DFT results

At the r²SCAN+rVV10 shifted to the HSE06 gap level, InSb2S4Cl (space group C2/m) shows a n_∞ of 2.97, an electronic contribution to the dielectric constant of 8.85, an index of refraction at 589 nm of 3.44, a zero-frequency electronic birefringence Δn(0) of 0.481, a birefringence Δn at 589 nm of 0.745 and an optical absorption edge at 1 μm⁻¹ (direct transitions only) of 2.28 eV. According to r²SCAN, Hf3Fe2Ir (space group P4/mmm) has a Fermi-level DOS projected onto Hf 5d orbitals (per eV per Hf atom) of 0.28, a Fermi-level DOS projected onto Fe 3d orbitals (per eV per Fe atom) of 0.42 and a Fermi-level DOS projected onto Ir 5d orbitals (per eV per Ir atom) of 0.27. According to r²SCAN+rVV10 shifted to the HSE06 gap, U2S3I2 (space group C2/m) has a n_∞ of 3.05, an electronic contribution to the dielectric constant of 9.30, an index of refraction at 589 nm of 3.03, a zero-frequency electronic birefringence Δn(0) of 0.528, a birefringence Δn at 589 nm of 0.618 and an optical absorption edge at 1 μm⁻¹ (direct transitions only) of 1.47 eV. According to r²SCAN, YIn2Sn2 (space group Cmcm) has a Fermi-level DOS projected onto Y 4d orbitals (per eV per Y atom) of 0.56, a Fermi-level DOS projected onto In 5s orbitals (per eV per In atom) of 0.17, a Fermi-level DOS projected onto In 5p orbitals (per eV per In atom) of 0.28, a Fermi-level DOS projected onto Sn 5s orbitals (per eV per Sn atom) of 0.055 and a Fermi-level DOS projected onto Sn 5p orbitals (per eV per Sn atom) of 0.37. According to r²SCAN, MgPd2Al2 (space group P-3m1) has a cell volume per atom of 16.7 A^3/atom. According to r²SCAN+rVV10, P63/mmc Ru(0001) on Fm-3m LaMg3(111) has an ideal work of separation (W_sep) of 3.17 J m-2, a smallest cross-interface atomic separation of 2.68 Å and a Φ(Ru) − Φ(LaMg3) of 1.48 eV. According to r²SCAN+rVV10 shifted to the HSE06 gap, C7H12N2O6 (space group P21) has a refractive index n_b at 589 nm of 1.51, a n(589 nm) at 39° from the a axis of 1.79 and a n at 589 nm along the indicatrix axis 26° from the crystallographic c axis of 1.83. At the r²SCAN level, V4CrAl (space group C2/m) shows a cell volume per atom of 13.6 A^3/atom. At the PET-OMat-S (machine-learned potential) level, ordered LiIn0.75Ga0.25 (space group P4/mmm) (remark: doubtful: it relaxed to a cell whose proportions differ from the given one's by over 8%) shows an elastic modulus C44 of 33.35 GPa and a ν (Hill average) of 0.253. According to r²SCAN, Ta2NbIn (space group P4/mmm) has a real part of the relative permittivity at 633 nm of 4.6 and an imaginary permittivity ε″ at 633 nm of 25. According to r²SCAN+D4, ordered InP0.75Sb0.25 (space group Amm2) (-0.75% biaxial strain in the (100) plane) has a cell volume per atom of 27.4 A^3/atom. According to r²SCAN+rVV10, CoSi(110)/TiH2(112), fit 2 has an ideal work of separation (W_sep) of 2.32 J m-2, a smallest cross-interface atomic separation of 1.75 Å and a Φ(CoSi) − Φ(TiH2) of 1.81 eV.